Computed values

Within r2SCAN, orthorhombic NaZnAl2N3 (Pbam, No. 55) is found to have a total magnetic moment of 0.00 μB/formula unit.
Within r2SCAN, orthorhombic Fe3Al2 (Fdd2, No. 43) is found to have a total magnetic moment of 7.28 μB/formula unit.
half-Heusler LaPdBi was studied in r2SCAN+rVV10, where its total magnetic moment equals 0.00 μB/formula unit.
rhombohedral TiCr2Co9 (R3m, No. 160) was studied in r2SCAN, where its total magnetic moment equals 5.2 μB/formula unit.
Within PBEsol, tetragonal Au5Mn2Sb (I4/mmm, No. 139) is found to have a total magnetic moment of 0.00 μB/formula unit.
trigonal SrMnRhO6 (P312, No. 149) was studied in r2SCAN+U, where its total magnetic moment equals 0.00 μB/formula unit.
orthorhombic GaAl2MoTe6 (Pnma, No. 62) was studied in r2SCAN+rVV10, where its total magnetic moment equals 0.00 μB/formula unit.
WMoB2 (Amm2) was studied in r2SCAN, where its total magnetic moment equals 0.00 μB/formula unit.
Within HSE06, orthorhombic Sr4HfTi2O10 (Cmce, No. 64) is found to have a total magnetic moment of 0.00 μB/formula unit.
orthorhombic HgZn2Te2Se (Cmc21, No. 36) was studied in r2SCAN+rVV10, where its total magnetic moment equals 0.00 μB/formula unit.
Within r2SCAN+rVV10, TlYS2 (R-3m) is found to have a total magnetic moment of 0.00 μB/formula unit.
Within r2SCAN+U, triclinic NaSn2MoF8 (P-1, No. 2) is found to have a total magnetic moment of 3.0 μB/formula unit.
Within HSEsol, monoclinic Ba16ZrTi7Se32 (Cm, No. 8) is found to have a total magnetic moment of 0.00 μB/formula unit.
rhombohedral Ge3Te4 (R-3m, No. 166) was studied in HSE06+D3, where its total magnetic moment equals 0.00 μB/formula unit.
Within PBEsol, orthorhombic Pd4MnPt5Ni4 (Amm2, No. 38) (remark: another spin order may be lower) is found to have a total magnetic moment of 8.20 μB/formula unit.
tetragonal Li2BeZnAs2 (I-42d, No. 122) was studied in r2SCAN, where its total magnetic moment equals 0.00 μB/formula unit.
tetragonal Ni5PtAl2 (I4/mmm, No. 139) was studied in SCAN+rVV10 (remark: another spin order may be lower), where its total magnetic moment equals 1.87 μB/formula unit.
Within r2SCAN+rVV10, tetragonal SrPtSb (I41md, No. 109) is found to have a total magnetic moment of 0.00 μB/formula unit.
L12 FeCu3 was studied in HSE06 (remark: not the ground state), where its total magnetic moment equals 3.17 μB/formula unit.
SnTc2F8 (C2/m) was studied in r2SCAN+rVV10, where its total magnetic moment equals 0.00 μB/formula unit.
tetragonal Ti3CrN4 (P4/mmm, No. 123) was studied in r2SCAN (remark: another spin order may be lower), where its total magnetic moment equals 2.65 μB/formula unit.
Within r2SCAN+rVV10, monoclinic TbNbO4 (P2/c, No. 13) (remark: 4f moments left out) is found to have a total magnetic moment of 0.00 μB/formula unit.
Within r2SCAN+rVV10, tetragonal WSF4 (I4mm, No. 107) is found to have a total magnetic moment of 0.00 μB/formula unit.
orthorhombic Na3Sr2EuSb2As (Amm2, No. 38) was studied in r2SCAN+rVV10, where its total magnetic moment equals 7.00 μB/formula unit.